DFT results

With DFT-r2SCAN, we obtain for TiTaGeC (P-6m2) a stiffness coefficient c$_{11}$ of 243 GPa, a stiffness coefficient c$_{12}$ of 157 GPa, a stiffness coefficient c$_{13}$ of 159 GPa, a stiffness coefficient c$_{33}$ of 293 GPa and a stiffness coefficient c$_{44}$ of 143 GPa. With DFT-r2SCAN, we obtain for Hf$_{3}$Pd$_{3}$Al$_{2}$(112) surface (Cmcm) a work function φ of 4.18 eV. With r2SCAN with HSE06 band edges, we obtain for rutile HfO$_{2}$ (remark: only lower bounds) a p-type pinning energy E$_{pin}$(p) − E$_{VBM}$ of 0.84 eV and an E$_{C}$ − E$_{F}$ at the n-type dopability limit of 0.06 eV. Calculations on RbI$_{2}$Br$_{4}$ (Fddd) with r2SCAN+rVV10 yield an ε″ (interband, 0.5 eV) of 0.19, an ε″ (interband, 0.75 eV) of 0.15, an ε″ (interband, 1 eV) of 0.12, an ε″ (interband, 1.25 eV) of 1.9, an ε″ (interband, 1.5 eV) of 0.61 and an ε″ (interband, 2 eV) of 2.7. With r2SCAN+rVV10, we obtain for Hg$_{3}$As$_{4}$O$_{12}$I$_{2}$(001) surface (C2/c) a specific surface energy of 0.11 J/m². With r2SCAN shifted to the HSE06 gap, we obtain for Rb$_{2}$Zn$_{2}$TeO$_{6}$ (C2/m) a static refractive index n(0) of 1.78, a high-frequency relative permittivity of 3.17, a refractive index n (λ = 589 nm) of 1.81, a Δn (long-wavelength limit) of 0.058, a Δn at 589 nm of 0.062 and a V$_{d}$ of 44. Calculations on CaLa$_{2}$Au$_{8}$ (C2/m) with DFT-r2SCAN yield a lanthanum 5d occupation number per atom of 2.3, an occupied La 5d band center relative to the Fermi level of -3.28 eV, a lanthanum 4f occupation number per atom of 0.2, an occupied La 4f band center relative to the Fermi level of -2.89 eV, a gold 5d occupation number per atom of 9.7 and an occupied Au 5d band center relative to the Fermi level of -4.56 eV. With r2SCAN+rVV10, we obtain for I4/mmm In(110) on P-4m2 InGaP2(100) [zincblende (110)] a shortest distance across the interface of 2.57 Å and an interface dipole barrier of -0.84 eV. Calculations on LaBiO4 (I41/a) with DFT-HSE06 yield a calculated lowest direct bandgap of 2.75 eV, a bandgap calculated with spin–orbit coupling (SOC) of 2.77 eV and a calculated lowest direct energy gap with spin–orbit effects of 2.77 eV. With TPSS, we obtain for Ag substituting for Mo in MoP2 (Cmc21) (25% Ag) an average DOS within approximately ±0.4 eV of the Fermi level of 0.325 states/eV per atom. Calculations on LiB$_{13}$C$_{2}$(011) surface (Imma) (Li-terminated, with 2 B beneath, from the bulk band edges) with DFT-r2SCAN yield a conduction band minimum below the vacuum level of 2.78 eV. With DFT-r2SCAN, we obtain for AgPN2 (I-42d) (remark: without LO-TO splitting) a highest-frequency Γ mode without LO–TO splitting of 1099 1/cm. With SevenNet-l3i5 (machine-learned potential), we obtain for CsAgTe (P6$_{3}$/mmc) a bulk modulus B of 19 GPa. With DFT-r2SCAN, we obtain for La$_{11}$Al$_{12}$O$_{35}$ (Amm2) an energy relative to competing phases of 68 meV per atom and a N(E$_{F}$) of 0.23 per eV per atom. With r2SCAN+rVV10, we obtain for C$_{6}$H$_{2}$N$_{14}$O$_{4}$ (P2$_{1}$/c) a m* of holes at 7° from the c-axis of 3.4 m₀, a m$_{h}$ at 7° to the (100) plane normal of 4.3 m₀ and a hole effective mass along b of 5.2 m₀. With DFT-r2SCAN, we obtain for Sc4Hf2Zr (Immm) a volume magnetization μ$_{0M}$ of 0.072 T and an electron spin polarisation at ε$_{F}$ of -8 %.